DFT results

Heusler ScCu2Ga (space group Fm-3m); DFT (PBE); total spin moment: 0.00 μB/formula unit
cesium tin iodide CsSnI₃ (space group #166); r2SCAN+rVV10; magnetic moment: 0.00 μB per formula unit
SrCu₂Sn₂ intermetallic (space group #12); r2SCAN+rVV10; magnetic moment: 0.00 μB per formula unit
LiMgPt₂Al₂ intermetallic (space group #164); DFT (r2SCAN); total magnetic moment: 0.00 μB/formula unit
LaNi2AsN (space group Cmcm); DFT (r2SCAN); magnetic moment per formula unit: 0.00 μB
Y₅Th₃Ru₈ intermetallic (space group #221); r2SCAN+rVV10; total magnetic moment: 0.00 μB per formula unit
TiKPCl (space group #160); DFT (LDA) (remark: another spin order may be lower); total magnetic moment: 0.97 μB per formula unit
HfCrCN (space group #123); DFT (r2SCAN) (remark: another spin order may be lower); net magnetic moment: 2.57 μB/formula unit
BiSbBr6 (space group R3); optB86b-vdW; total magnetic moment per formula unit: 0.00 μB
Mn₂Sr₂O₄Se (space group #62); hybrid DFT (HSE06); net magnetic moment: 0.00 μB per formula unit
strontium iron tungsten oxide Sr₄FeWO₈ (space group #65); DFT (r2SCAN); net moment per formula unit: 0.00 μB
Ru₄IrCo intermetallic (space group #156); DFT (r2SCAN) (remark: another spin order may be lower); net magnetic moment: 1.76 μB/formula unit
niobium molybdenum oxide NbMo₂O₆ (space group #102); r2SCAN+U+rVV10; magnetic moment: 0.00 μB/formula unit
lithium strontium iron nitride LiSr₂Fe₂N₃ (space group #15); DFT (r2SCAN); net moment: 0.00 μB/formula unit
aluminum rhodium zirconium oxide AlRhZrO₅ (space group #186); DFT (r2SCAN); net magnetic moment: 0.00 μB/formula unit
barium lutetium tin selenide BaLu₄Sn₄Se (space group #59); r2SCAN+rVV10; magnetic moment per formula unit: 0.00 μB